Sc4Mo2C3S3 (space group C2/c) was studied in r²SCAN, where its plasma frequency ωp equals 1.01 eV, its Fermi velocity vF (rms) equals 2.58 ×10⁵ m/s, its resistivity–mean free path product (ρλ) equals 131 ×10⁻¹⁶ Ω m², its smallest intraband plasma frequency equals 0.55 eV, its Drude plasma energy (maximum over directions) equals 1.39 eV and its ρλ along the most favorable axis equals 74.6 ×10⁻¹⁶ Ω m².